Computed values

Calculations on LaTaN3 in Cm with r²SCAN yield an avg. Bader charge (La) of 1.94 e, an avg. Bader charge (Ta) of 2.52 e and an avg. Bader charge (N) of -1.49 e.
With r²SCAN+rVV10, we obtain for C9H16N3O2P in P21 an avg. Bader charge (C) of 0.40 e, an avg. Bader charge (H) of 0.06 e, an avg. Bader charge (P) of 1.50 e, an avg. Bader charge (O) of -1.25 e and an avg. Bader charge (N) of -1.20 e.
With r²SCAN, we obtain for Mg2Pd6B in P4/mmm an avg. Bader charge (Mg) of 1.62 e, an avg. Bader charge (Pd) of -0.58 e and an avg. Bader charge (B) of 0.24 e.
With r²SCAN+rVV10, we obtain for C12H12Cl3NO2 in P-1 an avg. Bader charge (C) of 0.31 e, an avg. Bader charge (H) of 0.02 e, an avg. Bader charge (O) of -1.14 e, an avg. Bader charge (N) of -1.23 e and an avg. Bader charge (Cl) of -0.18 e.
Calculations on Bi2Ga2Al2O9 in Pbam with r²SCAN yield an avg. Bader charge (Bi) of 1.94 e, an avg. Bader charge (Ga) of 2.01 e, an avg. Bader charge (Al) of 2.57 e and an avg. Bader charge (O) of -1.45 e.
Calculations on RhPd2PtSn2 in Pmc21 with r²SCAN yield an avg. Bader charge (Rh) of -0.35 e, an avg. Bader charge (Pd) of -0.33 e, an avg. Bader charge (Pt) of -0.77 e and an avg. Bader charge (Sn) of 0.89 e.
With r²SCAN, we obtain for Sr6Au5As in Immm an avg. Bader charge (Sr) of 1.37 e, an avg. Bader charge (Au) of -1.30 e and an avg. Bader charge (As) of -1.77 e.
Calculations on La2Rh6P in Fm-3m with r²SCAN yield an avg. Bader charge (La) of 1.47 e, an avg. Bader charge (Rh) of -0.48 e and an avg. Bader charge (P) of -0.04 e.